LiCu2NbSe4 [#111], temperature: 300, mass of: Li, mass: 17.0
functional: Boltzmann equation in PET-MAD, on a structure that the potential relaxed and DFT didn't, with Li's mass set to 17
relative coherence contribution to the lattice thermal conductivity at room temperature (BTE, machine-learned potential, mass of one element modified): 1.60 %
relative contribution of four-phonon processes to the scattering of heat-carrying modes at room temperature, from the Boltzmann transport equation with a machine-learned potential and one element's atomic mass modified: 21.0 %
mean free path Λ50 at which the normalized cumulative κ_lat reaches 0.5 (BTE with an ML potential, one element's mass modified, T = 300 K): 60.3 nm
a-axis lattice thermal conductivity at room temperature (BTE, machine-learned potential, atomic mass of one element modified): 5.52 W/m-K
BTE-calculated LTC along the b axis at room temperature using a machine-learned force field with one element assigned a different mass: 5.52 W/m-K
κ_lat,c (300 K, BTE, ML potential, mass substitution on one element): 1.66 W/m-K